Simulation summary

We ran DFT (LDA) on MgHgTeSe (Cm) and found that its volume of the unit cell is 465.0 Å³, its number of formula units Z is 4 and its volume per atom is 29.06 Å³.
When Cs₂AuBr₅ (P4/mmm, #123) is calculated with r2SCAN+rVV10, the volume of the unit cell (8 atoms) is 295.3 Å³.
When In₂W₂N₃ (P6̄m2, #187) is calculated with r2SCAN+rVV10, the volume of the unit cell is 94.36 Å³ and the number of formula units Z is 1.
We ran r2SCAN+rVV10 on LiZnGaP₂ (P4̄m2, #115) and found that its volume of the unit cell is 85.95 Å³, its number of atoms in the cell is 5 and its volume per atom is 17.19 Å³.
We ran DFT-HSE06 on Ga4SbAs3 (Pm) and found that its volume of the unit cell is 194.5 Å³ and its number of formula units Z is 1.
We ran GFN1-xTB (tight binding) on Ga₃AlAs₄ (Cm, #8) and found that its volume of the unit cell is 748.9 Å³ and its number of formula units Z is 4.
We ran DFT (LDA) on TaZr₅C₄Si₂ (P3̄m1, #164) and found that its volume of the unit cell is 170.6 Å³, its number of formula units Z is 1 and its volume per atom is 14.22 Å³.
When CsInAs₄ (C2, #5) is calculated with r2SCAN+rVV10, the volume of the unit cell is 387.2 Å³, the number of atoms in the cell is 12 and the volume per atom is 32.27 Å³.
When BaSrCaRuO₆ (F4̄3m, #216) is calculated with OFR2 (remark: not the ground state), the volume of the unit cell is 559.4 Å³, the number of formula units Z is 4 and the volume per atom is 13.98 Å³.
When Ba2RuNbO6 (I41/amd) is calculated with DFT-r2SCAN, the volume of the unit cell is 1071 Å³ and the number of atoms in the cell is 80.
We ran r2SCAN+D3 on W₅B₂₁ (P6₃/m, #176) and found that its volume of the unit cell is 437.8 Å³ and its number of atoms in the cell is 52.
We ran r2SCAN+rVV10+SOC on LuHCl (R3̄m, #166) and found that its volume of the unit cell (hexagonal axes, Z = 6) is 301.9 Å³.